First-principles data

[r2SCAN] Ga₂Pd₈Sc [C2/m]: energy above the hull (EAH) = 63 meV/atom, cohesive energy = 4.48 eV/atom, DOS(E_F) = 0.39 per eV per atom, unenhanced Sommerfeld coefficient γ = 10.0 mJ/(mol K²), mass per unit volume = 10.32 g/cm³
[r²SCAN+rVV10] NbCrTe₅ [P2₁/m]: energy above the hull (EAH) = 3 meV/atom, cohesive energy = 3.72 eV/atom, DOS(E_F) = 0.16 per eV per atom, unenhanced Sommerfeld coefficient γ = 2.59 mJ/(mol K²), mass per unit volume = 6.74 g/cm³, formation energy with SOC = -0.421 eV/atom
[r²SCAN+rVV10] SnAgP₂Se₆ [C2]: energy above the hull (EAH) = 18 meV/atom, cohesive energy = 3.21 eV/atom, DOS(E_F) = 0.38 per eV per atom, unenhanced Sommerfeld coefficient γ = 8.9 mJ/(mol K²), mass per unit volume = 5.01 g/cm³, formation energy with SOC = -0.210 eV/atom
[r²SCAN+rVV10] glassy Si-B-O-N (cation ratio Si:B = 81:19, N/(N+O) = 0.5) (remark: a learned potential made the glass; the cells have voids): vibrational entropy (300 K) = 1.37 k_B per atom, E_ZPE = 113 meV/atom
[PBEsol+DMFT] NiPdP [P4/nmm]: Sommerfeld coefficient γ = 4.311 mJ/(mol K²)
[r2SCAN] Ru₃La₂ [Fdd2]: energy above the hull (EAH) = 27 meV/atom, cohesive energy = 5.52 eV/atom, DOS(E_F) = 0.44 per eV per atom, unenhanced Sommerfeld coefficient γ = 5.20 mJ/(mol K²), mass per unit volume = 8.65 g/cm³
[r2SCAN] Mg2MnAu8 [C2/m]: energy above the hull (EAH) = 31 meV/atom, cohesive energy = 3.44 eV/atom, DOS(E_F) = 0.26 per eV per atom, unenhanced Sommerfeld coefficient γ = 6.8 mJ/(mol K²), mass per unit volume = 14.72 g/cm³, formation energy with SOC = -0.355 eV/atom
[r2SCAN] NiNbGe [Pnma]: C_V at 50 K = 15.0 J/(mol K), C_V at 100 K = 41.4 J/(mol K), C_V at 200 K = 63.0 J/(mol K), C_V at 298 K = 69.0 J/(mol K), C_V at 600 K = 73.2 J/(mol K), C_V at 1000 K = 74.4 J/(mol K)
[r2SCAN] Cu₂CaSi₂ [I4/mmm]: energy above the hull (EAH) = 0.0 meV/atom, cohesive energy = 4.27 eV/atom, DOS(E_F) = 0.29 per eV per atom, unenhanced Sommerfeld coefficient γ = 3.40 mJ/(mol K²), mass per unit volume = 4.62 g/cm³
[r2SCAN] AlRh₃Ca₂Si₄ [P-4m2]: energy above the hull (EAH) = 92 meV/atom, cohesive energy = 5.07 eV/atom, DOS(E_F) = 0.50 per eV per atom, unenhanced Sommerfeld coefficient γ = 11.9 mJ/(mol K²), mass per unit volume = 5.18 g/cm³
[r2SCAN] LiK₂F₄ [C2/m]: energy above the hull (EAH) = 64 meV/atom, cohesive energy = 3.53 eV/atom, DOS(E_F) = 0.86 per eV per atom, unenhanced Sommerfeld coefficient γ = 14.14 mJ/(mol K²), mass per unit volume = 2.66 g/cm³
[r2SCAN] Rh₄Mn₃Ti [P4/mmm]: energy above the hull (EAH) = 27 meV/atom, cohesive energy = 5.11 eV/atom, DOS(E_F) = 0.51 per eV per atom, unenhanced Sommerfeld coefficient γ = 9.68 mJ/(mol K²), mass per unit volume = 9.12 g/cm³